DFT results

When hexagonal tungsten mononitride [P-6m2, #187] (in the unit cell of WC) is calculated with r2SCAN, the theoretical band gap is 0.00 eV. When gamma-titanium aluminide [P4/mmm, #123] (+3% equibiaxial strain in (001)) is calculated with r2SCAN, the electron-phonon resistivity at 300 K is 19.6 uOhm cm. Measurements on unstrained TiAl (phase not stated) find a resistivity of 48.5 μΩ cm (fused sample).